We ran r2SCAN on Pt7Ge (Fm-3m) and found that its ratio of absorption cross-section to particle volume for a small sphere suspended in water at wavelengths of 400 to 700 nm is 13 μm²/μm³ and its ratio of absorption cross-section to particle volume for a small sphere suspended in water at wavelengths of 700 to 1350 nm is 2.9 μm²/μm³.

We ran r2SCAN on purple plague (gold dialuminide) and found that its ratio of absorption cross-section to particle volume for a small sphere suspended in water at wavelengths of 400 to 700 nm is 25 μm²/μm³ and its ratio of absorption cross-section to particle volume for a small sphere suspended in water at wavelengths of 700 to 1350 nm is 1.9 μm²/μm³.

We ran r2SCAN on AgZn6Ga2 (Immm) and found that its ratio of absorption cross-section to particle volume for a small sphere suspended in water at wavelengths of 400 to 700 nm is 7.8 μm²/μm³ and its ratio of absorption cross-section to particle volume for a small sphere suspended in water at wavelengths of 700 to 1350 nm is 3.3 μm²/μm³.

When Hf3Zn11 (Immm) is calculated with r2SCAN, the ratio of absorption cross-section to particle volume for a small sphere suspended in water at wavelengths of 400 to 700 nm is 16 μm²/μm³ and the ratio of absorption cross-section to particle volume for a small sphere suspended in water at wavelengths of 700 to 1350 nm is 5.7 μm²/μm³.